First-principles data

According to MACE-MPA-0 (machine-learned potential), the hafnium aluminum carbide Hf₂Al₂C₃ (C2/m) has a cell volume V of 178.5 Å³ and a number of atoms in the cell of 14. According to r2SCAN+rVV10, the potassium scandium zirconium oxide K₃Sc₃Zr₂O₁₀ (C2/m) has a cell volume V (36 atoms) of 550.8 Å³. According to PET-OMAD-S+D3(BJ) (machine-learned potential), arsenious sulfide (P1̄) has a cell volume V of 425.7 Å³, a number of formula units Z of 4 and a volume per atom of 21.28 Å³. At the PBEsol level, BaCaPt2N2 (P-4m2) shows a cell volume V (6 atoms) of 109.8 Å³ and a volume per atom of 18.31 Å³.